Simulation summary

Within r²SCAN+rVV10 with HSE06 band edges, zircon-type TbAsO4 (100)/tetragonal CuAlS2 (101) (remark: 4f levels left out) is found to have a valence band lineup (TbAsO4 measured from CuAlS2) of -3.77 eV and a conduction band lineup (TbAsO4 measured from CuAlS2) of -0.905 eV. Within DFT-r2SCAN, Ba3Ag4In4 in Immm, #71 is found to have an interband contribution to ε_2 at 0.5 eV of 82, an interband contribution to ε_2 at 0.75 eV of 47, an interband contribution to ε_2 at 1 eV of 32, an interband contribution to ε_2 at 1.25 eV of 25, an interband contribution to ε_2 at 1.5 eV of 17 and an interband contribution to ε_2 at 2 eV of 7.6.